Simulation summary

r²SCAN predicts that TiZn6 [R-3m, No. 166] has an unscreened free-electron (Drude) plasma energy of 4.48 eV, a lowest principal unscreened plasma frequency of 4.13 eV, a lowest plasmon energy ħω_pl of 13.23 eV, an α_s (opaque sample) of 46 %, a light transmittance τ_v of a 10 nm layer of 30 % and an energy width ΔE of the hyperbolic window of 0.00 eV. r²SCAN predicts that Sr3In2Sn9 [Immm, No. 71] has an unscreened free-electron (Drude) plasma energy of 4.15 eV, a lowest principal unscreened plasma frequency of 3.34 eV, a lowest plasmon energy ħω_pl of 11.91 eV, a −ε′/ε″ (633 nm) of 0.44, an α_s (opaque sample) of 30 % and a light transmittance τ_v of a 10 nm layer of 16 %. r²SCAN gives CeCr2Al20 [Fd-3m, No. 227] an unscreened free-electron (Drude) plasma energy of 2.73 eV, a lowest plasmon energy ħω_pl of 16.33 eV, a −ε′/ε″ (633 nm) of 0.50, an α_s (opaque sample) of 28 %, a light transmittance τ_v of a 10 nm layer of 15 % and an average interband ε₂ between 800 and 2500 nm of 87. r²SCAN gives SrRh6Bi4 [P-6m2] an unscreened free-electron (Drude) plasma energy of 2.81 eV, a lowest principal unscreened plasma frequency of 2.69 eV, a lowest plasmon energy ħω_pl of 14.80 eV, an α_s (opaque sample) of 46 %, a light transmittance τ_v of a 10 nm layer of 23 % and an energy width ΔE of the hyperbolic window of 0.00 eV. r²SCAN predicts that LaGe2 [Cmmm, No. 65] has an unscreened free-electron (Drude) plasma energy of 5.31 eV, a lowest principal unscreened plasma frequency of 3.91 eV, a lowest plasmon energy ħω_pl of 13.40 eV, a −ε′/ε″ (633 nm) of 0.10, an α_s (opaque sample) of 41 % and a light transmittance τ_v of a 10 nm layer of 28 %. r²SCAN predicts that La2Au4InSn3 [P-4m2, No. 115] has an unscreened free-electron (Drude) plasma energy of 4.57 eV, a lowest principal unscreened plasma frequency of 3.73 eV, a lowest plasmon energy ħω_pl of 11.69 eV, a −ε′/ε″ (633 nm) of 0.08, an α_s (opaque sample) of 42 % and a light transmittance τ_v of a 10 nm layer of 24 %. r²SCAN predicts that Zr5Ga2C3 [R-3m, No. 166] has an unscreened free-electron (Drude) plasma energy of 3.73 eV, a lowest principal unscreened plasma frequency of 1.70 eV, a lowest plasmon energy ħω_pl of 17.30 eV, an α_s (opaque sample) of 49 %, a light transmittance τ_v of a 10 nm layer of 28 % and an energy width ΔE of the hyperbolic window of 0.00 eV. r²SCAN+rVV10 predicts that Sc4Bi2SbSe [P2/m, No. 10] has an unscreened free-electron (Drude) plasma energy of 3.34 eV, a lowest principal unscreened plasma frequency of 3.20 eV, a lowest plasmon energy ħω_pl of 15.93 eV, an α_s (opaque sample) of 58 %, a light transmittance τ_v of a 10 nm layer of 32 % and an energy width ΔE of the hyperbolic window of 0.00 eV. r²SCAN gives ZrTiAl2 [P4/mmm, No. 123] an unscreened free-electron (Drude) plasma energy of 4.81 eV, a lowest principal unscreened plasma frequency of 4.06 eV, a lowest plasmon energy ħω_pl of 16.63 eV, an α_s (opaque sample) of 43 %, a light transmittance τ_v of a 10 nm layer of 29 % and an energy width ΔE of the hyperbolic window of 0.00 eV.